Calculated properties

Ni₂PdSi₂ [C2/m, No. 12] / DFT-r2SCAN / resistivity times mean free path along worst axis 26.4 ×10⁻¹⁶ Ω m²
Ti₄CSb [C2/c, No. 15] / DFT-r2SCAN / resistivity times mean free path along worst axis 31.4 ×10⁻¹⁶ Ω m²
Ca₃Pd₂As₄ [C2/m, No. 12] / DFT-r2SCAN / resistivity times mean free path along worst axis 71.0 ×10⁻¹⁶ Ω m²
WPt₁₄Cu [P4/mmm, No. 123] / DFT-r2SCAN / resistivity times mean free path along worst axis 11.2 ×10⁻¹⁶ Ω m²
Hf₂Cr₃Mn [C2/m, No. 12] / DFT-r2SCAN / resistivity times mean free path along worst axis 25.1 ×10⁻¹⁶ Ω m² / spin polarisation of current 10 %
Ba2Ag3In4Ge [P-4m2] / DFT-r2SCAN / resistivity times mean free path along worst axis 38.5 ×10⁻¹⁶ Ω m²
BaAu2SnBi [P21/m] / r2SCAN+rVV10 / resistivity times mean free path along worst axis 35.2 ×10⁻¹⁶ Ω m²
Zr₅Mn₄Ir [P4/mmm, No. 123] / DFT-r2SCAN / resistivity times mean free path along worst axis 156 ×10⁻¹⁶ Ω m²
Y₂Co₃Ru [R-3m, No. 166] / DFT-r2SCAN / resistivity times mean free path along worst axis 20.2 ×10⁻¹⁶ Ω m² / spin polarisation of current 9 %
Ta₄V₂Au₃C₃ [C2/c, No. 15] / DFT-r2SCAN / resistivity times mean free path along worst axis 18.8 ×10⁻¹⁶ Ω m²
HfTa2Si2 [P4/mbm] / DFT-r2SCAN / resistivity times mean free path along worst axis 34.6 ×10⁻¹⁶ Ω m²
Nb3Cr2Ru [P4/mmm] / DFT-r2SCAN / resistivity times mean free path along worst axis 15.2 ×10⁻¹⁶ Ω m² / spin polarisation of current -12 %
ScRu₂Ge₂ [I4/mmm, No. 139] / DFT-r2SCAN / resistivity times mean free path along worst axis 17.7 ×10⁻¹⁶ Ω m²
La₄Ge₂Bi [I-42d, No. 122] / DFT-r2SCAN / resistivity times mean free path along worst axis 67.5 ×10⁻¹⁶ Ω m² / spin polarisation of current 39 %
Th2Zn17-type Sm2Fe15Al2 [R-3m] / DFT-r2SCAN / resistivity times mean free path along worst axis 20.5 ×10⁻¹⁶ Ω m² / spin polarisation of current 64 %
LaMg₂Cu₂Sn₂ [R-3m, No. 166] / DFT-r2SCAN / resistivity times mean free path along worst axis 32.9 ×10⁻¹⁶ Ω m²
Sr₃Au₄Al₂ [C2/m, No. 12] / DFT-r2SCAN / resistivity times mean free path along worst axis 33.0 ×10⁻¹⁶ Ω m²
BaRhZnIn [R3m, No. 160] / DFT-r2SCAN / resistivity times mean free path along worst axis 27.0 ×10⁻¹⁶ Ω m²
Ag₄Au₃Sn₂ [C2/m, No. 12] / DFT-r2SCAN / resistivity times mean free path along worst axis 16.2 ×10⁻¹⁶ Ω m²
Ba₂Mg₁₆Ag [R3m, No. 160] / DFT-r2SCAN / resistivity times mean free path along worst axis 27.7 ×10⁻¹⁶ Ω m²
LaAu₃Al [P6₃/mmc, No. 194] / DFT-r2SCAN / resistivity times mean free path along worst axis 14.1 ×10⁻¹⁶ Ω m²
Sr₂Mg₁₆Zn [R3m, No. 160] / DFT-r2SCAN / resistivity times mean free path along worst axis 21.8 ×10⁻¹⁶ Ω m²
Sc5Mg2Fe2 [Cmce] / DFT-r2SCAN / resistivity times mean free path along worst axis 26.6 ×10⁻¹⁶ Ω m² / spin polarisation of current 22 %